Computed values

According to r²SCAN+rVV10, Sn4AsTe7 (P-3m1) has a permittivity at 633 nm (ε1) of 3.8 and a permittivity at 633 nm (ε2) of 35. According to r2SCAN, cubic intermetallic SrYAl₄ (F4̄3m, cubic) has a permittivity at 633 nm (ε1) of 0.94 and a permittivity at 633 nm (ε2) of 25. At the r2SCAN level, La2PtGe (P21/m) shows a permittivity at 633 nm (ε1) of 0.38 and a permittivity at 633 nm (ε2) of 19. According to r2SCAN, SrPd2Zn3 (P6/mmm) has a permittivity at 633 nm (ε1) of -13 and a permittivity at 633 nm (ε2) of 10. According to r2SCAN, hexagonal intermetallic Y₃Mg₃RhIr₂ (P6̄2m, hexagonal) has a permittivity at 633 nm (ε1) of -3.8 and a permittivity at 633 nm (ε2) of 21. At the r2SCAN level, tetragonal Ni₇ZnP₂ (nickel zinc phosphide) (I4/mmm, tetragonal) shows a permittivity at 633 nm (ε1) of -5.4 and a permittivity at 633 nm (ε2) of 19. At the r2SCAN level, ZrRuIrGa (F-43m) shows a permittivity at 633 nm (ε1) of 15 and a permittivity at 633 nm (ε2) of 28. According to r2SCAN, monoclinic AuZnSb₂ (gold zinc antimonide) (Cm, monoclinic) has a permittivity at 633 nm (ε1) of -8.1 and a permittivity at 633 nm (ε2) of 21. According to r2SCAN, tetragonal intermetallic Ba₂Pt₄Ga₃Bi (P4̄m2, tetragonal) has a permittivity at 633 nm (ε1) of -12 and a permittivity at 633 nm (ε2) of 16. According to r²SCAN+U, tetragonal perovskite CrSrO₃ has a permittivity at 633 nm (ε1) of 4.4 and a permittivity at 633 nm (ε2) of 1.7. At the r2SCAN level, MgHfAu2 (P4/mmm) shows a permittivity at 633 nm (ε1) of -7.4 and a permittivity at 633 nm (ε2) of 11. According to r2SCAN, orthorhombic intermetallic Nb₁₂GaSn₃ (Pmmm, orthorhombic) has a permittivity at 633 nm (ε1) of 1.6 and a permittivity at 633 nm (ε2) of 26.